W$_4$Sn$_3$MoS$_{16}$ in P-6m2, #187 was studied in PBE+D3(BJ), where its unit-cell volume (24 atoms) equals 459.7 Å³ and its volume per atom equals 19.15 Å³.

Within DFT-PBEsol, Ta$_5$HfC$_3$Si$_3$ in Cm, #8 is found to have a unit-cell volume of 334.3 Å³, a number of atoms in the cell of 24 and a volume per atom of 13.93 Å³.